DFT results

## ScFeGa5 (P4/mmm)
r2SCAN results
net moment: 0.00 μB/formula unit

## cubic Mg3NCl3 (#221)
r²SCAN+rVV10 results
total spin moment: 0.00 μB per formula unit

## trigonal Y3H4Cl2 (#164)
PBE results
net magnetic moment per formula unit: 0.00 μB

## SrCO3 (R3m)
r2SCAN results
net magnetic moment per formula unit: 0.00 μB

## orthorhombic CrAlF5 (#71)
PBEsol results
net moment: 4.00 μB per formula unit

## cubic V7Fe9Sb8 (#216)
r2SCAN results
magnetic moment: 6.53 μB per formula unit

## Na5Np3O12 (P-62m)
r²SCAN+U results
magnetic moment: 1.0 μB per formula unit

## tetragonal LaCrCl5F (#107)
PBEsol+U results
remark: another spin order may be lower
magnetic moment: 3.00 μB/formula unit

## quadruple perovskite CaPd3V4O12
r2SCAN results
net magnetic moment: 4.0 μB per formula unit

## cubic ZnMo2O4 (#227)
r²SCAN+U results
magnetic moment per formula unit: 0.00 μB

## Ni3CdGaS2 (R-3m)
r2SCAN results
total spin moment: 0.00 μB per formula unit

## monoclinic Tl2PbHfSe4 (#15)
r²SCAN+rVV10 results
net magnetic moment: 0.00 μB/formula unit

## zinc-blende AlP (F-43m)
r²SCAN+rVV10 results
net moment: 0.00 μB/formula unit

## orthorhombic Mn2Ru3Ga (#65)
r2SCAN results
net moment per formula unit: 0.00 μB

## cubic Co8Fe4Si3Ge (#221)
optB88-vdW+SOC results
remark: another spin order may be lower
net magnetic moment: 20.67 μB per formula unit

## cubic IrNi7 (#225)
HSE06 results
magnetic moment: 7.32 μB per formula unit